r2SCAN+rVV10 gives C9H14Br4 (No. 2) a cell volume (54 atoms) of 597.2 Å³ and a volume per atom of 11.06 Å³.
HSE06 predicts that Mn2AlSi (No. 123) has a cell volume of 46.62 Å³ and a number of formula units Z of 1.
r2SCAN+rVV10 predicts that Cs4OIBr (No. 11) has a cell volume of 595.0 Å³ and a number of atoms in the cell of 14.
r2SCAN+rVV10 gives Cs2MnAlTe4 (No. 70) a cell volume of 2461 Å³ and a number of formula units Z of 8.
PBEsol predicts that Ca2RuH6 (No. 225) has a cell volume of 361.6 Å³ and a number of atoms in the cell of 36.
r2SCAN predicts that BeCN2 (P-1) has a cell volume of 534.8 Å³ and a number of atoms in the cell of 56.
PBEsol gives full-Heusler ScCo2Sn a cell volume (16 atoms) of 229.1 Å³ and a volume per atom of 14.32 Å³.
r2SCAN+U gives ZnMnO3 (No. 148) a cell volume (hexagonal axes, Z = 6) of 293.1 Å³.